Within DFT (r2SCAN), BSe [P6_3/mmc, hexagonal] (carriers: holes, per-atom: 0.1) is found to have a r2SCAN-calculated critical temperature for superconductivity at a hole doping level of 0.1 per atom of 2.3 K, an anisotropic Tc at a doping of 0.1 holes per atom (r2SCAN) of 3.3 K, an electron-phonon coupling strength calculated with r2SCAN at a hole concentration of 0.1 per atom of 0.44 and a r2SCAN ωln for hole doping of 0.1 per atom of 37.2 meV.